Crystal & Symmetry & System & Theory & Remark & Result \\
\hline
HfZrO4 & Pc & W on Hf's site next to a vacancy of Hf, an ordered alloy & PBE0 & the host may rearrange around W_Hf–v_Hf(+1); W_Hf–v_Hf can rearrange into a lower defect; a level of W_Hf–v_Hf may be missing & metastable (+/0) donor level above the valence band 2.03 eV \\
Fe$_{4}$CrTi$_{5}$ & P4/mmm & - & r2SCAN meta-GGA & - & avg. Bader vol. (Ti) 9.7 Å^3; avg. Bader vol. (Cr) 16.5 Å^3; avg. Bader vol. (Fe) 16.3 Å^3 \\
P63/mmc GaS(0001) on Immm Na2PtO2(001) & - & - & r2SCAN+rVV10 & - & W$_{sep}$ 0.385 J/m²; minimum interfacial distance 2.99 Å; interface dipole potential step ΔV 1.18 eV \\
Mg2(SeO3)F2 & Pnma & Ho on Mg's site & r2SCAN with HSE06 band edges & 4f levels left out & (+/-) transition level above the valence band 4.43 eV; (+/-) transition level below the conduction band 2.38 eV \\
TaMg$_{2}$N$_{3}$ & Cmc2$_{1}$ & - & r2SCAN meta-GGA & - & m*$_{DOS}$ (electrons) 1.3 m₀; effective density of states in the conduction band at 300 K 3.6e+19 cm⁻³; gap to the next-higher conduction band 0.64 eV; effective hole mass 1.8 m₀; density-of-states mass m$_{d}$* for holes 5.5 m₀; effective density of states at the valence band edge at 300 K 3.2e+20 cm⁻³ \\
TaGaO$_{4}$ & Pnc2 & - & r2SCAN meta-GGA & - & mean onsite force constant of the gallium atoms 239 N/m; mean onsite force constant of the tantalum atoms 540 N/m; mean onsite force constant of the oxygen atoms 246 N/m \\
K2LiAlCl6 & Fm-3m & - & r2SCAN meta-GGA & - & ΔE$_{f}$ -2.05 eV/atom \\
tetragonal AgCuIn$_{2}$Te$_{4}$ & I$\bar{4}$2m & - & r2SCAN+rVV10 & - & m*$_{DOS}$ (electrons) 0.046 m₀; effective density of states in the conduction band at 300 K 2.5e+17 cm⁻³; gap to the next-higher conduction band 1.52 eV; effective hole mass 0.48 m₀; density-of-states mass m$_{d}$* for holes 1.1 m₀; effective density of states at the valence band edge at 300 K 2.8e+19 cm⁻³ \\
Np$_{3}$CrRb$_{4}$S$_{8}$ & R$\bar{3}$m & - & HSE06 hybrid DFT & - & theoretical energy gap 0.58 eV \\
AgLa$_{4}$SiN & Cmcm & - & r2SCAN meta-GGA & - & electronic DOS at the Fermi energy 0.15 per eV per atom \\
Zr$_{5}$C$_{2}$N$_{3}$ & P$\bar{6}$m2 & - & DFT (PBEsol) & - & phonon contribution to the basal-plane electrical resistivity at 300 K 81.54 μΩ-cm; phonon-limited resistivity along the c axis at 300 K 44.80 μΩ-cm; electron-phonon coupling strength λ 0.811; electronic mean free path ℓ at 300 K 2.615 nm \\
CsLiSO3·2H2O & Cm & electrons & r2SCAN + SOC & - & maximum PF/τ at 300 K 11 ×10¹⁰ W/(m K² s); maximum PF/τ at 600 K 27 ×10¹⁰ W/(m K² s); maximum PF/τ at 900 K 37 ×10¹⁰ W/(m K² s) \\
CoScAs$_{2}$ & P4/nmm & - & r2SCAN meta-GGA & - & unscreened Drude ħω_p 4.30 eV; minimum unscreened plasma energy over polarizations 2.96 eV; first (lowest) plasmon energy 19.03 eV; negative of the ratio of the real to the imaginary part of the permittivity at 633 nm 0.43; solar absorptance of an opaque sample 38 %; visible transmittance T$_{vis}$ at a film thickness of 10 nm 29 % \\
cubic TiS2 & Fd-3m & neutral S vacancy, S-rich & r2SCAN meta-GGA & - & formation energy without structural relaxation 2.96 eV; change in net magnetic moment 0.0 μ_B \\
V$_{2}$TaAg$_{2}$Se$_{6}$ & C2/m & - & r2SCAN meta-GGA & - & per-atom electron population of the occupied Ag(4d) states 9.8; centroid of the occupied Ag 4d PDOS (E$_{VBM}$ = 0) -3.97 eV; per-atom electron population of the occupied Ta(5d) states 3.6; per-atom electron population of the occupied V(3d) states 3.7; centroid of the occupied V 3d PDOS (E$_{VBM}$ = 0) -1.52 eV; per-atom electron population of the occupied Se(4p) states 4.7 \\
hexagonal Ti$_{3}$SiC$_{2}$(0001) on a tetragonal AlInP$_{2}$(112) [zincblende (110)] substrate & - & - & r2SCAN+rVV10 & - & minimum interfacial distance 2.48 Å; interface dipole potential step ΔV 0.32 eV \\
CdZnLi$_{2}$Rb$_{2}$Se$_{4}$ & C222 & on the lattice of Rb2Li2MgZnSe4 & DFT (PBEsol) & - & theoretical energy gap 1.68 eV \\
Ga$_{2}$Ag$_{7}$ & P$\bar{3}$1m & - & r2SCAN meta-GGA & - & ε$_{2}$ at 3 eV excluding the intraband (Drude) term 5.7; ε$_{2}$ at 5 eV excluding the intraband (Drude) term 3.1 \\
FeGa & Pm-3m & - & v2-sregTM & - & theoretical energy gap 0.00 eV \\
Pt$_{3}$Rb$_{2}$Te$_{4}$ & Fmmm & - & r2SCAN+rVV10 & - & V$_{zz}$(Rb) 3.44 ×10²¹ V/m²; quadrupole asymmetry parameter for rubidium 0.23; modulus of the rubidium nuclear quadrupole coupling e²Qq/h 11.1 MHz; maximum rubidium nuclear quadrupole resonance (NQR) frequency 5.61 MHz; V$_{zz}$(Te) -7.32 ×10²¹ V/m²; quadrupole asymmetry parameter for tellurium 0.01 \\
(101) Ga$_{4}$NiTi$_{5}$ surface & P4/mmm & 11.0 Å film & DFT (PBEsol) & - & electronic DOS in a window of about ±0.2 eV centered on the Fermi energy 0.865 states/eV per atom; spin polarization P close to the Fermi level -1.01 %; largest local spin magnetic moment μ$_{spin}$ 0.654 μ_B \\
CdCu$_{2}$GeSeS$_{3}$ & Cm & N on the S site ($\mathrm{N_{S}}$), site 2a at 0.89 0 0.75, in the growth that favours it most & r2SCAN with HSE06 band edges & - & charge-state 0 formation energy (E$_{F}$ at the VB maximum) 3.21 eV; charge-state -1 formation energy (E$_{F}$ at the VB maximum) 3.34 eV \\
Ga$_{3}$AgBa & I4mm & - & r2SCAN+D3(BJ)-ATM & - & theoretical energy gap 0.00 eV \\
NbAg$_{3}$Te$_{4}$ & P$\bar{4}$3m & - & r2SCAN+rVV10 & - & root-mean-square displacement of Ag along one axis at 298 K 0.162 Å; root-mean-square displacement of Nb along one axis at 298 K 0.110 Å; root-mean-square displacement of Te along one axis at 298 K 0.140 Å \\